sodium thallium indium selenide (NaTl2InSe4) in I422 was studied in r2SCAN meta-GGA, where its density equals 6.56 g/cm³ and its cohesive energy equals 2.69 eV/atom.